r2SCAN meta-GGA run on Fe2Ru2Ir5 (C2/m) finished: largest spin moment within a sphere = 3.02 μB
r2SCAN+rVV10 run on monoclinic C4H8Cl2GeO2 (C2/c, monoclinic) finished: gap slope with pressure = -102 meV/GPa, calculated gap slope with log volume = 1.43 eV, calculated least direct gap slope with log volume = 1.64 eV, hydrostatic bulk modulus = 14.0 GPa
HSE06+SOC run on trigonal In2SeS2 (P-3m1, trigonal), CB electrons finished: Seebeck coefficient at 900 K (doping 1e+18 per cm³) = -520 μV/K, Seebeck coefficient at 900 K (doping 1e+19 per cm³) = -375 μV/K, Seebeck coefficient at 900 K (doping 1e+20 per cm³) = -189 μV/K, Seebeck coefficient at 900 K (doping 1e+21 per cm³) = -61 μV/K
DFT (PBEsol) run on tetragonal AlPS4 (I-4, tetragonal) finished: elastic constant C13 = 23.11 GPa, elastic constant C33 = 40.57 GPa, elastic constant C44 = 26.71 GPa, Poisson's ratio (Hill average) = 0.225, longitudinal speed of sound in a polycrystal = 4.429 km/s, transverse speed of sound in a polycrystal = 2.638 km/s